crystal, symmetry, system, theory, frequency below which heat is carried (50%) [cm-1], frequency below which heat is carried (90%) [cm-1]
monoclinic Cl3 Eu1, "P21/m, no. 11", at 300 K, r²SCAN+rVV10, 40, 154